Calculated properties

According to DFT-r2SCAN, RbInSn (P4/nmm) has a magnetic moment of 0.00 μB/formula unit.

At the DFT-PBEsol level, orthorhombic Sc$_{2}$Au (Pnma, no. 62) shows a magnetic moment of 0.00 μB/formula unit.

At the DFT-r2SCAN level, cubic Mn$_{12}$Si$_{3}$Ge (Pm$\bar{3}$m, no. 221) (remark: another spin order may be lower) shows a magnetic moment of 28.55 μB/formula unit.

At the r2SCAN+rVV10 level, triclinic Hg$_{7}$Cd$_{8}$PtSe$_{8}$S$_{8}$ (P1, no. 1) shows a magnetic moment of 0.00 μB/formula unit.

At the DFT-r2SCAN level, tetragonal Fe$_{2}$Ga (I4/mmm, no. 139) shows a magnetic moment of 5.03 μB/formula unit.

According to DFT-PBE, tetragonal Ca$_{2}$FeTaO$_{6}$ (P4/mmm, no. 123) (remark: doubtful; another spin order may be lower) has a magnetic moment of 3.10 μB/formula unit.

At the DFT-HSE06 level, tetragonal CoAlGe (P4/nmm, no. 129) (remark: other calculations of this phase find no net moment) shows a magnetic moment of 0.71 μB/formula unit.

At the r2SCAN+U level, orthorhombic Cu$_{3}$InO$_{6}$ (Cmmm, no. 65) shows a magnetic moment of 0.00 μB/formula unit.

At the HSEsol level, orthorhombic PbGa$_{2}$Te$_{2}$Se$_{2}$ (Cccm, no. 66) shows a magnetic moment of 0.00 μB/formula unit.

According to r2SCAN+rVV10, orthorhombic Li$_{2}$Mg$_{12}$ScAlO$_{16}$ (Pmmm, no. 47) has a magnetic moment of 0.00 μB/formula unit.

According to DFT-r2SCAN, TbTl (Pm-3m) (remark: 4f moments left out) has a magnetic moment of 0.00 μB/formula unit.

According to DFT-r2SCAN, rhombohedral Ru$_{3}$IrCo$_{3}$ (R3m, no. 160) (remark: another spin order may be lower) has a magnetic moment of 6.91 μB/formula unit.

According to r2SCAN+rVV10, PbGa2Te4 (I-4) has a magnetic moment of 0.00 μB/formula unit.

According to DFT-r2SCAN, Rh2Ir2Pd (I4/mmm) has a magnetic moment of 0.00 μB/formula unit.

At the r2SCAN+rVV10 level, monoclinic UCCl (C2/m, no. 12) shows a magnetic moment of 0.00 μB/formula unit.

According to DFT-r2SCAN, orthorhombic NaLiMg$_{2}$F$_{6}$ (Pmc2$_{1}$, no. 26) has a magnetic moment of 0.00 μB/formula unit.